ZnNa2Po2 (Ibam, No. 72) by r2SCAN+rVV10 → average Bader volume per Na atom 10.8 Å3, average Bader volume per Zn atom 17.4 Å3, average Bader volume per Po atom 56.0 Å3
ZnCu2SiTeSe3 (Cm, No. 8) by r²SCAN → Tr(ε∞)/3 9.10
IrRh2La (R-3m, No. 166) by r²SCAN → Fermi-level DOS projected onto La 5d orbitals (per eV per La atom) 0.30, Fermi-level DOS projected onto La 4f orbitals (per eV per La atom) 0.062, Fermi-level DOS projected onto Rh 4d orbitals (per eV per Rh atom) 0.84, Fermi-level DOS projected onto Ir 5d orbitals (per eV per Ir atom) 1.20
K3RbCs4Br8 (R-3m, No. 166) by r2SCAN+rVV10 → in-plane electron effective mass m*ab 0.39 m₀, me* along c 0.40 m₀